Simulation summary

Within r²SCAN, ordered Rb$_2$Mg$_{0.5}$Zn$_{0.5}$O$_2$ (space group I222, No. 23) is found to have a heat of formation of -1.63 eV atom⁻¹.